crystal	space group	method	result
orthorhombic Cm3ReN6	Cmc21	r2SCAN	energy above hull 28 meV/atom; cohesive energy 5.77 eV/atom; states at Fermi level 0.34 per eV per atom; unenhanced Sommerfeld coefficient 0.96 ×10⁻⁴ k_B/K per atom; density 11.21 g/cm³; net moment 19 μB per formula unit
cubic MgIr2Sn	Fm-3m	r2SCAN	energy above hull 18 meV/atom; cohesive energy 5.17 eV/atom; states at Fermi level 0.41 per eV per atom; unenhanced Sommerfeld coefficient 3.88 mJ/(mol K²); density 13.96 g/cm³; formation energy with spin-orbit coupling -0.336 eV/atom
tetragonal SrY2Ga2	P4/mbm	r2SCAN	energy above hull 172 meV/atom; cohesive energy 3.58 eV/atom; states at Fermi level 0.55 per eV per atom; unenhanced Sommerfeld coefficient 6.50 mJ/(mol K²); density 4.95 g/cm³
orthorhombic Y2Cu2In	Cmmm	r2SCAN	energy above hull 0.0 meV/atom; cohesive energy 4.12 eV/atom; states at Fermi level 0.68 per eV per atom; unenhanced Sommerfeld coefficient 8.05 mJ/(mol K²); density 6.52 g/cm³
tetragonal Ba2SrPd4Bi3	P-4m2	r2SCAN+rVV10	energy above hull 40 meV/atom; cohesive energy 3.92 eV/atom; states at Fermi level 0.46 per eV per atom; unenhanced Sommerfeld coefficient 10.8 mJ/(mol K²); density 8.73 g/cm³; formation energy with spin-orbit coupling -0.708 eV/atom
hexagonal Hf4TlInC2	P-6m2	r2SCAN	energy above hull 0.0 meV/atom; cohesive energy 6.42 eV/atom; states at Fermi level 0.23 per eV per atom; unenhanced Sommerfeld coefficient 4.32 mJ/(mol K²); density 12.42 g/cm³; formation energy with spin-orbit coupling -0.785 eV/atom
tetragonal MoMnPd4	P4/mmm	r2SCAN	energy above hull 16 meV/atom; cohesive energy 4.46 eV/atom; states at Fermi level 0.43 per eV per atom; unenhanced Sommerfeld coefficient 6.12 mJ/(mol K²); density 10.78 g/cm³
rhombohedral YPd4Al3	R-3m	r2SCAN	energy above hull 47 meV/atom; cohesive energy 4.82 eV/atom; states at Fermi level 0.32 per eV per atom; unenhanced Sommerfeld coefficient 6.08 mJ/(mol K²); density 7.41 g/cm³